Computed values

[r2SCAN+U] radium cobalt fluoride (RaCoF6) (#12): calculated E_gap = 2.2 eV
[HSE06] Ag2ZnSiTe4 (#82), keeping the Na2ZnSiTe4 lattice (remark: doubtful: it relaxed to a cell whose proportions differ from the given one's by over 8%): calculated E_gap = 1.1 eV
[r²SCAN] FeGe4P4 (#1): calculated E_gap = 1.1 eV
[HSE06] cadmium zinc selenide (CdZn2Se3) (#156), 1.5 GPa: calculated E_gap = 1.9 eV
[HSE06] Ba3NbO6 (P1): calculated E_gap = 2.4 eV